First-principles data

Compound & Symmetry & Functional & C46 [GPa] \\
\hline
Ag4Ca3Mg7 & C2/m, No. 12 & r²SCAN & 1.6 \\